Calculated properties

| formula | symmetry | theory | remark | net magnetisation per formula unit [Bohr magnetons] |
|---|---|---|---|---|
| SnCu2Cs2O4 | C2/c | r2SCAN meta-GGA | - | 0.00 |
| Ni3BaP | I4mm | r2SCAN+rVV10 | the magnetic order is undecided | 0.48 |
| NiCo3V2Si2 | Pn-3m | r2SCAN meta-GGA | - | 4.43 |
| Pt3La2Si | Pmm2 | r2SCAN+rVV10 | - | 0.00 |
| HfVS4 | P-3m1 | r2SCAN+rVV10 | another spin order may be lower | 1.00 |
| Mn6UGe6 | P6/mmm | r2SCAN meta-GGA | the magnetic order is undecided | 12.06 |
| GaOHF2 | Ima2 | r2SCAN+rVV10 | - | 0.00 |
| YSi2N3 | P21/c | r2SCAN meta-GGA | - | 0.00 |
| NbAgOF4 | C2 | r2SCAN+rVV10 | - | 0.00 |
| SnRhSm | P-62m | r2SCAN meta-GGA | 4f moments left out | 0.00 |
| MnTe | I-4m2 | r2SCAN meta-GGA | - | 0.00 |
| fergusonite LuNbO4 | C2/c | r2SCAN meta-GGA | - | 0.00 |
| Zn4IrC3 | R-3m | r2SCAN meta-GGA | - | 0.00 |
| VSn2S3Se3 | P3m1 | HSE06 hybrid DFT | another spin order may be lower | 1.00 |
| Si16BC14N | Pmm2 | r2SCANh | - | 0.00 |
| IrNa2O4 | C2/m | DFT (PBEsol) | another spin order may be lower | 0.99 |
| Co3ZrSc2 | P4/mmm | r2SCAN meta-GGA | another spin order may be lower | 1.35 |
| W2Nd2O9 | P-1 | DFT (PBEsol) | another spin order may be lower | 6.00 |
| IrCo2Mn | P4/nmm | r2SCAN meta-GGA | - | 0.00 |
| tsumgallite (GaO2H) | - | r2SCAN meta-GGA | - | 0.00 |
| MnS | P63mc | DFT (PBEsol) | not the ground state | 4.89 |
| NiTmSb | F-43m | r2SCAN meta-GGA | other calculations of this phase find no net moment | 1.86 |
| Ta3In2S6 | Amm2 | r2SCAN meta-GGA | - | 0.00 |
| AlLiO2 | P41212 | r2SCAN meta-GGA | - | 0.00 |